Simulation summary

compound	space group	functional	remark	result
NdN	Fm-3m	HSE06	-	Seebeck coefficient S (undoped, DOS scattering, 300 K) -805 μV K⁻¹; Seebeck coefficient S (undoped, DOS scattering, 600 K) -451 μV K⁻¹; Seebeck coefficient S (undoped, DOS scattering, 900 K) -330 μV K⁻¹
Sc2Te3	P-31c	HSE06 with spin–orbit coupling	-	Seebeck coefficient S (undoped, DOS scattering, 300 K) 891 μV K⁻¹; Seebeck coefficient S (undoped, DOS scattering, 600 K) 450 μV K⁻¹; Seebeck coefficient S (undoped, DOS scattering, 900 K) 306 μV K⁻¹
monoclinic AgGa5Te8	C2	r²SCAN with spin–orbit coupling	The undoped crystal's own electrons and holes change the coefficient by 10 μV/K or more up to 10¹⁸ per cm³ at 300 K, up to 10¹⁹ at 600 K and up to 10²⁰ at 900 K, and the second set's often at heavier doping and lower temperature too. Those values, of which some even have their sign reversed, hang on the gap, and on giving electrons and holes the same relaxation time. r2SCAN usually makes a gap too narrow. HSE06 gives these bands a gap of 0.56 eV	Seebeck coefficient S (undoped, DOS scattering, 300 K) -330 μV K⁻¹; Seebeck coefficient S (undoped, DOS scattering, 600 K) -199 μV K⁻¹; Seebeck coefficient S (undoped, DOS scattering, 900 K) -152 μV K⁻¹
cubic ordered Cd0.75Zn0.25Te	P-43m	HSE06 with spin–orbit coupling	-	Seebeck coefficient S (undoped, DOS scattering, 900 K) -782 μV K⁻¹
monoclinic BiS2	P2_1	r²SCAN with spin–orbit coupling	The undoped crystal's own electrons and holes change the coefficient by 10 μV/K or more up to 10¹⁸ per cm³ at 600 K and up to 10¹⁹ at 900 K, and the second set's often at heavier doping and lower temperature too. Those values, of which some even have their sign reversed, hang on the gap, and on giving electrons and holes the same relaxation time. r2SCAN usually makes a gap too narrow. HSE06 gives these bands a gap of 0.96 eV	Seebeck coefficient S (undoped, DOS scattering, 600 K) -546 μV K⁻¹; Seebeck coefficient S (undoped, DOS scattering, 900 K) -373 μV K⁻¹
BaAg2SnSe3S	P1	HSE06 with spin–orbit coupling	-	Seebeck coefficient S (undoped, DOS scattering, 600 K) -334 μV K⁻¹; Seebeck coefficient S (undoped, DOS scattering, 900 K) -184 μV K⁻¹
orthorhombic ordered Mg2.5Zn0.5N2	Pmmn	r²SCAN with spin–orbit coupling	-	Seebeck coefficient S (undoped, DOS scattering, 900 K) -754 μV K⁻¹
tetragonal Sr2Bi	I4/mmm	HSE06 with spin–orbit coupling	-	Seebeck coefficient S (undoped, DOS scattering, 300 K) -85 μV K⁻¹; Seebeck coefficient S (undoped, DOS scattering, 600 K) -86 μV K⁻¹; Seebeck coefficient S (undoped, DOS scattering, 900 K) -76 μV K⁻¹
trigonal Au7P10I	P-31m	HSE06 with spin–orbit coupling	-	Seebeck coefficient S (undoped, DOS scattering, 600 K) -693 μV K⁻¹; Seebeck coefficient S (undoped, DOS scattering, 900 K) -474 μV K⁻¹
NaCl-type ErP	-	r²SCAN with spin–orbit coupling	The undoped crystal's own electrons and holes change the coefficient by 10 μV/K or more up to 10²⁰ per cm³ at 300 K, up to 10²¹ at 600 K and up to 10²¹ at 900 K, and the second set's often at heavier doping and lower temperature too. Those values, of which some even have their sign reversed, hang on the overlap, and on giving electrons and holes the same relaxation time. r2SCAN can close a real gap. In the DFT code and without spin-orbit coupling, HSE06 gives these bands no gap	Seebeck coefficient S (undoped, DOS scattering, 300 K) -5 μV K⁻¹; Seebeck coefficient S (undoped, DOS scattering, 600 K) -10 μV K⁻¹; Seebeck coefficient S (undoped, DOS scattering, 900 K) -15 μV K⁻¹
cubic SrIrP	P2_13	HSE06 with spin–orbit coupling	-	Seebeck coefficient S (undoped, DOS scattering, 300 K) -6 μV K⁻¹; Seebeck coefficient S (undoped, DOS scattering, 600 K) -13 μV K⁻¹; Seebeck coefficient S (undoped, DOS scattering, 900 K) -19 μV K⁻¹
MgZrN2	Pnma	r²SCAN with spin–orbit coupling	-	Seebeck coefficient S (undoped, DOS scattering, 900 K) 377 μV K⁻¹
Ba3Ga2Sb4	C2/m	HSE06 with spin–orbit coupling	-	Seebeck coefficient S (undoped, DOS scattering, 600 K) -23 μV K⁻¹; Seebeck coefficient S (undoped, DOS scattering, 900 K) -38 μV K⁻¹
hexagonal SnNb3S6	P6_3/mcm	HSE06 with spin–orbit coupling	-	Seebeck coefficient S (undoped, DOS scattering, 600 K) -1 μV K⁻¹
rock-salt DySb	-	HSE06	-	Seebeck coefficient S (undoped, DOS scattering, 300 K) -1 μV K⁻¹; Seebeck coefficient S (undoped, DOS scattering, 600 K) -3 μV K⁻¹; Seebeck coefficient S (undoped, DOS scattering, 900 K) -4 μV K⁻¹
rhombohedral GeSe	R-3m	r²SCAN with spin–orbit coupling	The undoped crystal's own electrons and holes change the coefficient by 10 μV/K or more up to 10¹⁹ per cm³ at 300 K, up to 10²⁰ at 600 K and up to 10²⁰ at 900 K, and the second set's often at heavier doping and lower temperature too. Those values, of which some even have their sign reversed, hang on the gap, and on giving electrons and holes the same relaxation time. r2SCAN usually makes a gap too narrow. HSE06 gives these bands a gap of 0.23 eV	Seebeck coefficient S (undoped, DOS scattering, 300 K) -10 μV K⁻¹; Seebeck coefficient S (undoped, DOS scattering, 600 K) 21 μV K⁻¹; Seebeck coefficient S (undoped, DOS scattering, 900 K) 36 μV K⁻¹
full-Heusler Ru2TiSn	-	HSE06 with spin–orbit coupling	-	Seebeck coefficient S (undoped, DOS scattering, 600 K) 543 μV K⁻¹; Seebeck coefficient S (undoped, DOS scattering, 900 K) 358 μV K⁻¹
monoclinic Ba2ZnBiP	P2_1/m	HSE06 with spin–orbit coupling	-	Seebeck coefficient S (undoped, DOS scattering, 600 K) 526 μV K⁻¹; Seebeck coefficient S (undoped, DOS scattering, 900 K) 352 μV K⁻¹
monoclinic Ca4Te2SeS	P2/m	HSE06 with spin–orbit coupling	-	Seebeck coefficient S (undoped, DOS scattering, 900 K) 216 μV K⁻¹
monoclinic In3SbS6	P2_1/m	r²SCAN with spin–orbit coupling	-	Seebeck coefficient S (undoped, DOS scattering, 900 K) -795 μV K⁻¹
tetragonal Ba2Ca2Sb2O	I4/mmm	HSE06 with spin–orbit coupling	-	Seebeck coefficient S (undoped, DOS scattering, 600 K) -209 μV K⁻¹; Seebeck coefficient S (undoped, DOS scattering, 900 K) -165 μV K⁻¹
chalcopyrite CuAlSe2	I-42d	r²SCAN with spin–orbit coupling	-	Seebeck coefficient S (undoped, DOS scattering, 900 K) -812 μV K⁻¹
AgSn2As3	Cc	r²SCAN with spin–orbit coupling	The undoped crystal's own electrons and holes change the coefficient by 10 μV/K or more up to 10¹⁹ per cm³ at 300 K, up to 10²⁰ at 600 K and up to 10²⁰ at 900 K, and the second set's often at heavier doping and lower temperature too. Those values, of which some even have their sign reversed, hang on the overlap, and on giving electrons and holes the same relaxation time. r2SCAN can close a real gap. HSE06 gives these bands a gap of 0.04 eV	Seebeck coefficient S (undoped, DOS scattering, 300 K) -35 μV K⁻¹; Seebeck coefficient S (undoped, DOS scattering, 600 K) -43 μV K⁻¹; Seebeck coefficient S (undoped, DOS scattering, 900 K) -49 μV K⁻¹
Sb2SiTe4	R-3m	HSE06 with spin–orbit coupling	-	Seebeck coefficient S (undoped, DOS scattering, 300 K) 165 μV K⁻¹; Seebeck coefficient S (undoped, DOS scattering, 600 K) 81 μV K⁻¹